We ran r²SCAN on Au4LaAs (F-43m) and found that its 11 component of the elastic stiffness tensor in Voigt notation is 136 GPa, its 12 component of the elastic stiffness tensor in Voigt notation is 103 GPa and its 44 component of the elastic stiffness tensor in Voigt notation is 19.8 GPa.